DFT results

* Ga2Ge3Se in #119: r2SCAN+rVV10 volume 23 Å³/atom
* Ba2SrCa3As6 in #155: HISS volume 31 Å³/atom